Calculated properties

When SbB<sub>7</sub>P<sub>8</sub> in Imm2, No. 44 is calculated with PBE+D3(BJ), the volume of the conventional unit cell (Z = 2) is 523.9 Å³ and the volume per atom is 16.37 Å³.

When Ti3Co3Ge2Si in P-6 is calculated with r2SCAN meta-GGA, the volume of the conventional unit cell is 119.2 Å³ and the number of atoms in the cell is 9.